Task: estimate the PBEsol result for Ag3VSe4 [P-43m].
Answer: volume of the conventional unit cell 220.3 Å³ and number of formula units Z 1

Q: What does r²SCAN give for AgMo6Se8 Chevrel phase?
A: The volume of the unit cell (hexagonal axes, 45 atoms) is 945.0 Å³.

Task: estimate the PET-OMAD-S (machine-learned potential) result for Pt (platinum) [I4/mmm].
Answer: unit-cell volume 30.33 Å³, number of atoms in the cell 2 and volume per atom 15.17 Å³

Task: estimate the r²SCAN result for Rb2Mg3NpF12 [R-3m].
Answer: volume of the conventional unit cell (hexagonal axes, Z = 3) 776.0 Å³

Q: What does CHGNet 0.3.0 (machine-learned potential) give for YScO3 (yttrium scandate) [Pm-3m]?
A: The unit cell volume (5 atoms) is 65.30 Å³ and the volume per atom is 13.06 Å³.

Task: estimate the MACE-MPA-0 (machine-learned potential) result for Ge2HfSnO6 [P4/mmm].
Answer: unit cell volume 135.8 Å³ and number of atoms in the cell 10

Q: What does PBEsol give for PdZrF6 [R-3]?
A: The unit cell volume (hexagonal axes, Z = 3) is 418.7 Å³.

Task: estimate the SevenNet-0 (machine-learned potential) result for HfPd5Al [P4/mmm].
Answer: cell volume (7 atoms) 115.7 Å³

Task: estimate the SevenNet-0 (machine-learned potential) result for Na2TaNbO6 [R3].
Answer: volume of the conventional unit cell (hexagonal axes) 371.7 Å³, number of formula units Z 3 and volume per atom 12.39 Å³

Task: estimate the r²SCAN result for Hf2ZnGa5 [Cmmm].
Answer: cell volume (Z = 2) 268.3 Å³

Q: What does PET-MAD-S 1.6 (machine-learned potential) give for Y3ScPt4Ag4 [Cm]?
A: The conventional cell volume is 473.9 Å³, the number of formula units Z is 2 and the volume per atom is 19.75 Å³.

Q: What does vdW-DF-cx give for Lu4IrAuAg2 [R-3m]?
A: The cell volume V (hexagonal axes) is 491.1 Å³ and the number of atoms in the cell is 24.

Task: estimate the PET-OMat-S (machine-learned potential) result for rock-salt tin monoselenide [Fm-3m].
Answer: unit cell volume 222.2 Å³, number of atoms in the cell 8 and volume per atom 27.77 Å³

Q: What does MS0 give for ordered In0.25Al0.5Ga0.25P0.5Sb0.5 [Pm]?
A: The cell volume V (8 atoms) is 207.6 Å³.

Task: estimate the r²SCAN result for Ba2Ag2WTe5 [R-3m].
Answer: unit cell volume (hexagonal axes) 1004 Å³ and number of formula units Z 3

Task: estimate the PBE+U result for Ba2MnNbO6 [I4/mmm].
Answer: cell volume 277.8 Å³, number of atoms in the cell 20 and volume per atom 13.89 Å³